Task: estimate the HSE06 result for HfTi$_{3}$O$_{8}$ (Immm) (uniaxially strained by +1.6% along [100]).
Answer: effective mass of electrons 1.02 m₀

Q: What does r²SCAN+rVV10 give for C$_{2}$H$_{14}$N$_{6}$O$_{6}$P$_{2}$Zn (Fdd2)?
A: The effective mass of electrons is 1.20 m₀.

Task: estimate the r2SCAN result for Ag$_{4}$PdF$_{7}$ (P1).
Answer: effective mass of electrons 4.10 m₀

Task: estimate the MS0 result for antimony pentachloride (P6$_{3}$/mmc).
Answer: effective mass of electrons 0.57 m₀

Task: estimate the r²SCAN+U result for Bi$_{2}$CoSnO$_{6}$ (P2$_{1}$/c).
Answer: effective mass of electrons 4.00 m₀

Q: What does r2SCAN give for Hf2PdPtSn2 (Pm)?
A: The effective mass of electrons is 0.69 m₀.

Task: estimate the r²SCAN+rVV10 result for Ba$_{2}$SmInSe$_{5}$ (Cmc2$_{1}$).
Answer: effective mass of electrons 0.26 m₀

Task: estimate the PBEsol result for Ag$_{2}$GeS$_{3}$ (Cc) ((001) plane strained biaxially by -3%) (remark: doubtful: the gap is so narrow that the bands may be inverted).
Answer: effective mass of electrons 0.08 m₀

Q: What does r²SCAN+U+rVV10 give for RbYVCl6 (P-31c)?
A: The effective mass of electrons is 6.00 m₀.

Task: estimate the r²SCAN+U result for CuFe$_{2}$H$_{2}$As$_{2}$O$_{10}$ (P$\bar{1}$).
Answer: effective mass of electrons 11.00 m₀

Task: estimate the r²SCAN+rVV10 result for MgLa$_{2}$ZrO$_{6}$ (R$\bar{3}$) ((0001) plane strained biaxially by +0.5%).
Answer: effective mass of electrons 2.00 m₀

Task: estimate the r2SCAN result for BaNbO(IO$_{3}$)$_{5}$ (Cc).
Answer: effective mass of electrons 5.00 m₀

Task: estimate the r2SCAN result for GaBP2 (R3m).
Answer: effective mass of electrons 0.36 m₀

Task: estimate the r²SCAN+rVV10 result for Rb$_{4}$PtO$_{2}$ (R$\bar{3}$m).
Answer: effective mass of electrons 1.40 m₀

Task: estimate the rVV10 result for C2H6Cl5SeTa (Cmc21) (+1% biaxial strain in the (001) plane) (remark: doubtful).
Answer: effective mass of electrons 4.46 m₀

Task: estimate the r2SCAN result for KAg$_{2}$(SeO$_{3}$)$_{2}$ (P$\bar{1}$).
Answer: effective mass of electrons 17.00 m₀